Y₂Co₃Ga (P6₃/mmc, no. 194) was studied in r²SCAN, where its electrons per atom (filled shells, Y 4d) equals 2.3, its band centre from the Fermi level (filled shells, Y 4d) equals -2.31 eV, its electrons per atom (filled shells, Co 3d) equals 7.7, its band centre from the Fermi level (filled shells, Co 3d) equals -2.47 eV, its electrons per atom (filled shells, Ga 4s) equals 1.2 and its band centre from the Fermi level (filled shells, Ga 4s) equals -6.96 eV. La₆Ag₂Zn (P3̄m1, no. 164) was studied in r²SCAN, where its electrons per atom (filled shells, Zn 3d) equals 10 and its band centre from the Fermi level (filled shells, Zn 3d) equals -7.15 eV. Within r2SCAN+rVV10, C₄H₂₀FO₄P (I4₁/a, no. 88) is found to have an electrons per atom (filled shells, C 2p) of 3.5, a band centre from the valence band top (filled shells, C 2p) of -3.39 eV, an electrons per atom (filled shells, H 1s) of 0.6, a band centre from the valence band top (filled shells, H 1s) of -5.08 eV, an electrons per atom (filled shells, P 3p) of 2.5 and a band centre from the valence band top (filled shells, P 3p) of -5.26 eV. CaGd₄ON₄ (I4/m, no. 87) was studied in r²SCAN, where its electrons per atom (filled shells, Gd 5d) equals 1.4, its band centre from the valence band top (filled shells, Gd 5d) equals -2.35 eV, its electrons per atom (filled shells, Gd 4f) equals 7.1, its band centre from the valence band top (filled shells, Gd 4f) equals -3.75 eV, its electrons per atom (filled shells, O 2p) equals 5.0 and its band centre from the valence band top (filled shells, O 2p) equals -3.87 eV. Within r2SCAN+rVV10, BaPb₂GeCl₈ (P2/m, no. 10) is found to have an electrons per atom (filled shells, Ba 5p) of 6.0, a band centre from the valence band top (filled shells, Ba 5p) of -10.81 eV, an electrons per atom (filled shells, Pb 6s) of 2.0, a band centre from the valence band top (filled shells, Pb 6s) of -5.92 eV, an electrons per atom (filled shells, Pb 6p) of 1.2 and an electrons per atom (filled shells, Ge 4s) of 2.0. Within r²SCAN, NaLi₃Rh₂O₆ (C2/m, no. 12) is found to have an electrons per atom (filled shells, Rh 4d) of 7.0, a band centre from the Fermi level (filled shells, Rh 4d) of -3.44 eV, an electrons per atom (filled shells, O 2p) of 5.0 and a band centre from the Fermi level (filled shells, O 2p) of -3.66 eV. NiNb₃(PO₄)₆ (P1, no. 1) was studied in r2SCAN+U, where its electrons per atom (filled shells, O 2p) equals 5.0 and its band centre from the valence band top (filled shells, O 2p) equals -3.25 eV. Within r2SCAN+rVV10, PdPuCl6 (C2/m) is found to have an electrons per atom (filled shells, Pd 4d) of 8.7, a band centre from the valence band top (filled shells, Pd 4d) of -2.07 eV, an electrons per atom (filled shells, Pu 6d) of 2.1, an electrons per atom (filled shells, Pu 5f) of 5.0, a band centre from the valence band top (filled shells, Pu 5f) of -1.33 eV and an electrons per atom (filled shells, Cl 3p) of 5.2. Ni₂IrSi (Fmmm, no. 69) was studied in r²SCAN, where its electrons per atom (filled shells, Ni 3d) equals 8.8, its band centre from the Fermi level (filled shells, Ni 3d) equals -2.20 eV, its electrons per atom (filled shells, Ir 5d) equals 8.1, its band centre from the Fermi level (filled shells, Ir 5d) equals -3.73 eV, its electrons per atom (filled shells, Si 3p) equals 2.9 and its band centre from the Fermi level (filled shells, Si 3p) equals -5.32 eV. Within r²SCAN, Pd₇AlP₂Te₂ (I4/mmm, no. 139) is found to have an electrons per atom (filled shells, Te 5s) of 1.8, a band centre from the Fermi level (filled shells, Te 5s) of -11.56 eV, an electrons per atom (filled shells, Te 5p) of 4.1 and a band centre from the Fermi level (filled shells, Te 5p) of -3.41 eV. BaRu6O12 (P4/n) was studied in r²SCAN, where its electrons per atom (filled shells, Ba 5p) equals 5.9, its band centre from the Fermi level (filled shells, Ba 5p) equals -12.83 eV, its electrons per atom (filled shells, Ru 4d) equals 6.1, its band centre from the Fermi level (filled shells, Ru 4d) equals -3.22 eV, its electrons per atom (filled shells, O 2p) equals 4.8 and its band centre from the Fermi level (filled shells, O 2p) equals -5.11 eV. K2Ag2GeSe4 (Fddd) was studied in r2SCAN+rVV10, where its electrons per atom (filled shells, K 3p) equals 6.0, its band centre from the valence band top (filled shells, K 3p) equals -13.54 eV, its electrons per atom (filled shells, Ag 4d) equals 9.8, its band centre from the valence band top (filled shells, Ag 4d) equals -3.37 eV, its electrons per atom (filled shells, Ge 4s) equals 1.3 and its band centre from the valence band top (filled shells, Ge 4s) equals -9.32 eV.